Computed values

Co5Ge7 (space group I4mm) was studied in r2SCAN, where its interband ε2 (0.5 eV) equals 20, its interband ε2 (0.75 eV) equals 27, its interband ε2 (1 eV) equals 37, its interband ε2 (1.25 eV) equals 28, its interband ε2 (1.5 eV) equals 22 and its interband ε2 (2 eV) equals 19. Sr3Co4Sn4 (space group I-43m) was studied in r2SCAN, where its interband ε2 (0.5 eV) equals 46, its interband ε2 (0.75 eV) equals 37, its interband ε2 (1 eV) equals 37, its interband ε2 (1.25 eV) equals 27, its interband ε2 (1.5 eV) equals 24 and its interband ε2 (2 eV) equals 16. BaSr2In6 (space group P6/mmm) was studied in r2SCAN, where its interband ε2 (3 eV) equals 12 and its interband ε2 (5 eV) equals 5.8. Within r2SCAN, AgSn5 (space group Cmmm) is found to have an interband ε2 (3 eV) of 10 and an interband ε2 (5 eV) of 2.4. Nb3W2Mo2 (space group P-1) was studied in r2SCAN, where its interband ε2 (3 eV) equals 19 and its interband ε2 (5 eV) equals 23. La6Mg23Ru (space group Fm-3m) was studied in r2SCAN, where its interband ε2 (3 eV) equals 10 and its interband ε2 (5 eV) equals 2.5. BaSr4Nb5O15 (space group P4/mmm) was studied in r2SCAN, where its interband ε2 (0.5 eV) equals 1.2, its interband ε2 (0.75 eV) equals 0.32, its interband ε2 (1 eV) equals 0.13, its interband ε2 (1.25 eV) equals 0.07, its interband ε2 (1.5 eV) equals 0.03 and its interband ε2 (2 eV) equals 0.01. Within r2SCAN, CrCoRh2 (space group I4/mmm) is found to have an interband ε2 (0.5 eV) of 53, an interband ε2 (0.75 eV) of 46, an interband ε2 (1 eV) of 40, an interband ε2 (1.25 eV) of 45, an interband ε2 (1.5 eV) of 51 and an interband ε2 (2 eV) of 31. Sc2Pt4GaSi3 (space group P-4m2) was studied in r2SCAN, where its interband ε2 (3 eV) equals 14 and its interband ε2 (5 eV) equals 7.6. Ca3Zn2Sb4 (space group C2/m) was studied in r²SCAN+rVV10, where its interband ε2 (0.5 eV) equals 5.4, its interband ε2 (0.75 eV) equals 2.7, its interband ε2 (1 eV) equals 2.6, its interband ε2 (1.25 eV) equals 2.7, its interband ε2 (1.5 eV) equals 3.5 and its interband ε2 (2 eV) equals 6.7. Ti3Ru4Ge (space group Pmmm) was studied in r2SCAN, where its interband ε2 (0.5 eV) equals 3.7, its interband ε2 (0.75 eV) equals 11, its interband ε2 (1 eV) equals 20, its interband ε2 (1.25 eV) equals 18, its interband ε2 (1.5 eV) equals 25 and its interband ε2 (2 eV) equals 35. Ca3Y5 (space group P4/mmm) was studied in r2SCAN, where its interband ε2 (0.5 eV) equals 76, its interband ε2 (0.75 eV) equals 39, its interband ε2 (1 eV) equals 32, its interband ε2 (1.25 eV) equals 26, its interband ε2 (1.5 eV) equals 21 and its interband ε2 (2 eV) equals 12. BaPrMn2O5 (space group P4/mmm) was studied in r²SCAN+U, where its interband ε2 (3 eV) equals 0.93 and its interband ε2 (5 eV) equals 1.3. Within r2SCAN, VMo7 (space group P4/mmm) is found to have an interband ε2 (3 eV) of 24 and an interband ε2 (5 eV) of 18. Within r2SCAN, Sr6In5Ga (space group Cmmm) is found to have an interband ε2 (0.5 eV) of 20, an interband ε2 (0.75 eV) of 14, an interband ε2 (1 eV) of 13, an interband ε2 (1.25 eV) of 19, an interband ε2 (1.5 eV) of 17 and an interband ε2 (2 eV) of 8.3. Within r2SCAN, YSc6Zr (space group P-6m2) is found to have an interband ε2 (3 eV) of 11 and an interband ε2 (5 eV) of 4.0.